Calculated properties

Within PBE0, CaGe(PO4)2 (C2/c) is found to have a calculated smallest direct gap of 7.48 eV, a crystal density of 3.59 g/cm3 and a decomposition energy (negative if stable) of -3 meV per atom.
Within r2SCAN+rVV10 with HSE06 band edges, the CaTe (100) [Fm$\bar{3}$m]/HgCdTe$_2$ (001) [P$\bar{4}$m2] [zincblende (100)] interface is found to have a valence-band edge of the film above that of the substrate of -0.22 eV and a conduction-band edge of the film above that of the substrate of 1.37 eV.
Within r²SCAN, HfLiF$_5$ (C2/c) is found to have an energy above hull (E$_{hull}$) of 61 meV per atom, an energy of cohesion of 5.54 eV atom⁻¹, a crystal density of 4.49 g/cm3 and a DFT+SOC formation energy of -3.778 eV atom⁻¹.
AlMg$_{14}$CuO$_{16}$ (P4/mmm) was studied in r²SCAN, where its rms thermal displacement of Cu atoms parallel to c at 298 K equals 0.087 Å, its √⟨u_⊥c²⟩ of Cu at 298 K equals 0.106 Å, its rms thermal displacement of Mg atoms parallel to c at 298 K equals 0.064 Å, its √⟨u_⊥c²⟩ of Mg at 298 K equals 0.067 Å, its rms thermal displacement of Al atoms parallel to c at 298 K equals 0.092 Å and its √⟨u_⊥c²⟩ of Al at 298 K equals 0.057 Å.
NbRbS$_3$ (Amm2) was studied in PET-OMAD-S (machine-learned potential), where its lowest zone-center optical phonon frequency (negative if imaginary) equals 82.58 cm-1.
Within HSE, a nearest-neighbor Zn$_{\mathrm{Ga}}$–O$_{\mathrm{As}}$ pair in zinc-blende gallium arsenide (F$\bar{4}$3m) is found to have a pairing energy (energy released on pairing) for p-type limit, E$_F$ = E$_v$ of 0.78 eV, a pairing energy (energy released on pairing) for E$_F$ = E$_v$ + E$_g$/2 of 0.78 eV and a pairing energy (energy released on pairing) for neutral pair from neutral constituents of 1.82 eV.
Holes in SnInF$_3$ (Cm) was studied in HSE06+SOC, where its peak relaxation-time-normalized power factor at 300 K equals 4.8 ×10¹⁰ W/(m K² s), its peak relaxation-time-normalized power factor at 600 K equals 13 ×10¹⁰ W/(m K² s) and its peak relaxation-time-normalized power factor at 900 K equals 24 ×10¹⁰ W/(m K² s).
EuAl2Si2O8 (P-3c1) was studied in r²SCAN, where its DOS effective mass m$_d$* of the conduction band equals 0.29 m_0, its conduction band effective density of states N$_c$ at 300 K equals 4e+18 cm^-3, its splitting between the lowest CB and the next like-spin CB equals 0.55 eV, its spin splitting between the conduction band edges equals 0.15 eV and its energy separation to the next valence band of the same spin equals 0.00 eV.
C$_5$H$_{12}$GaN (P2$_1$/c) was studied in HSE, where its calculated VBM–CBM gap equals 6.02 eV.
Within r2SCAN+rVV10, PaMgKTe$_3$ (P2$_1$/m) is found to have an average atomic basin volume of potassium from Bader analysis of 22.6 Å3, an average atomic basin volume of magnesium from Bader analysis of 6.9 Å3, an average atomic basin volume of protactinium from Bader analysis of 25.3 Å3 and an average atomic basin volume of tellurium from Bader analysis of 50.3 Å3.
Within r²SCAN, Cr$_2$FeSrO$_8$ (P$\bar{3}$m1) (under uniaxial strain of -1% in the [11$\bar{2}$0] direction) is found to have a volume of 14.2 Å³ per atom.
GaCoGeO$_5$ (Cc) was studied in r2SCAN+U, where its heat of formation equals -1.73 eV atom⁻¹.